Sc₂WO₆ (P4₂/mnm) by r2SCAN -> root-mean-square displacement of Sc along one axis at 298 K 0.072 Å, root-mean-square displacement of W along one axis at 298 K 0.058 Å, root-mean-square displacement of O along one axis at 298 K 0.076 Å
tetragonal silver indium sulfide by r2SCAN -> root-mean-square displacement of Ag along one axis at 298 K 0.186 Å, root-mean-square displacement of In along one axis at 298 K 0.122 Å, root-mean-square displacement of S along one axis at 298 K 0.129 Å
Ba₂Ti₆O₁₃ (C2/m) by r²SCAN+U -> root-mean-square displacement of Ba along one axis at 298 K 0.091 Å, root-mean-square displacement of Ti along one axis at 298 K 0.065 Å, root-mean-square displacement of O along one axis at 298 K 0.081 Å
ordered Zr₀.₁₂₅Ti₀.₈₇₅N (Fm3̄m) by r2SCAN -> root-mean-square displacement of Zr along one axis at 298 K 0.049 Å, root-mean-square displacement of Ti along one axis at 298 K 0.060 Å, root-mean-square displacement of N along one axis at 298 K 0.058 Å
Ba₂FeNbO₆ (barium iron niobate) (Fm3̄m) by r²SCAN+U -> root-mean-square displacement of Ba along one axis at 298 K 0.072 Å, root-mean-square displacement of Fe along one axis at 298 K 0.067 Å, root-mean-square displacement of Nb along one axis at 298 K 0.054 Å, root-mean-square displacement of O along one axis at 298 K 0.080 Å
KCu₂NbS₄ (Ama2) by r2SCAN -> root-mean-square displacement of K along one axis at 298 K 0.234 Å, root-mean-square displacement of Cu along one axis at 298 K 0.144 Å, root-mean-square displacement of Nb along one axis at 298 K 0.116 Å, root-mean-square displacement of S along one axis at 298 K 0.147 Å
AlCrO₃ (R3̄) by r²SCAN+U -> root-mean-square displacement of Al along one axis at 298 K 0.055 Å, root-mean-square displacement of Cr along one axis at 298 K 0.050 Å, root-mean-square displacement of O along one axis at 298 K 0.059 Å
BaSrAg2As2 (P-3m1) by r²SCAN+rVV10 -> root-mean-square displacement of Ba along one axis at 298 K 0.098 Å, root-mean-square displacement of Sr along one axis at 298 K 0.100 Å, root-mean-square displacement of Ag along one axis at 298 K 0.109 Å, root-mean-square displacement of As along one axis at 298 K 0.101 Å